With r²SCAN with HSE06 band edges, we obtain for Al vacancy in GaAl4P5 [Imm2] (site 4d at 0 0.4 0) (remark: further charges may be stable) a number of unpaired electrons in the +3 charge state of 0.00, a number of unpaired electrons in the +1 charge state of 0.00, a number of unpaired electrons in the -1 charge state of 2, a number of unpaired electrons in the -2 charge state of 1 and a number of unpaired electrons in the -3 charge state of 0.00.

With PBEsol, with HSE06's band energies, we obtain for BiGaO3 [Pcca] a share of electron resistivity from LA and TA phonon scattering (nearest 5%) of 0.00 %, an electron momentum scattering time of 21 fs, an electron mobility μ<sub>e</sub> along the most favorable axis, from full electron–phonon matrix elements of 100 cm²/Vs, an absolute value of the Seebeck coefficient S at n = 10¹⁸ cm⁻³ (n-type, same model) of 320 μV/K, an electron density-of-states effective mass (HSE06) of 0.36 m_e and a weighted electron mobility μ(m*<sub>DOS</sub>/m<sub>e</sub>)^(3/2) of 21 cm²/Vs.

Calculations on Mn<sub>2</sub>FeTi<sub>3</sub>(PO<sub>4</sub>)<sub>6</sub> [R3, no. 146] with r²SCAN+U yield a convex hull distance ΔE<sub>hull</sub> of 13 meV/atom and a crystallographic density D<sub>x</sub> of 3.27 g/cm^3.

With r²SCAN+rVV10, we obtain for monolayer ZrNCl on Nb2CS2 an energy per unit area to separate the interface into unrelaxed slabs of 0.258 J/m², an interface distance d of 3.315 angstrom, a contact work function of 5.671 eV and a vacuum level with the sheet relative to that without it of -0.096 eV.